compound & symmetry & functional & result \\
\hline
Cu5 O8 Zn3 & P4mm & PBE+D3(BJ) & unit-cell volume 195.6 Å³; number of formula units Z 1 \\
potassium tribromide & Pnma & r2SCAN+rVV10 & unit-cell volume (16 atoms) 504.3 Å³ \\
Fe1 S4 V2 & C2/m & DFT-r2SCAN & unit-cell volume (Z = 2) 233.0 Å³; volume per atom 16.64 Å³ \\
B2 Fe2 Ga1 & I4$_1$/amd & DFT-r2SCAN & unit-cell volume (20 atoms) 182.8 Å³ \\